Calculated properties

- CuCoAlO4 (P4122): HSE06 calculated electronic band gap 1.77 eV
- Sc<sub>10</sub>Sn<sub>3</sub>Bi<sub>3</sub> (P-62m, #189): r2SCAN net spin magnetisation including spin-orbit coupling 4.13 μB per formula unit